{"formula": "PaKRbO4", "sg": "I4mm", "xc": "r2SCAN", "calculated whole band gap of the insulating spin [eV]": 3.81}
{"formula": "W2Fe3Sr5O15", "sg": "I4/m", "xc": "r²SCAN+U", "calculated whole band gap of the insulating spin [eV]": 2.96}